| formula | space group | functional | result |
|---|---|---|---|
| GaBiLu<sub>2</sub>O<sub>6</sub> | Cmc2<sub>1</sub>, no. 36 | r2SCAN | volume of the unit cell (40 atoms) 536.0 Å³ |
| Au<sub>3</sub>Mg<sub>4</sub>Sb | I4/mmm, no. 139 | PBEsol | volume of the unit cell (Z = 2) 299.8 Å³ |
| Al<sub>5</sub>Nb<sub>12</sub>SiC<sub>6</sub> | P-62m, no. 189 | r2SCAN | volume of the unit cell (Z = 1) 345.3 Å³ |
| GaBe<sub>3</sub> | P-6m2, no. 187 | PBEsol | volume of the unit cell 43.95 Å³; number of atoms in the cell 4 |